Computed values

## lanthanum dioxymonocyanamide (La<sub>2</sub>O<sub>2</sub>(CN<sub>2</sub>)) (space group C2/m, No. 12)
r²SCAN results
volume of the unit cell: 211.5 Å³
number of formula units Z: 2